DFT results

ScUZr$_{2}$N$_{4}$ (P2/m, No. 10) by r²SCAN → volume of the unit cell (8 atoms) 100.3 Å³
NiCuSn$_{2}$ (Pmma, No. 51) by RPBE → volume of the unit cell (8 atoms) 151.2 Å³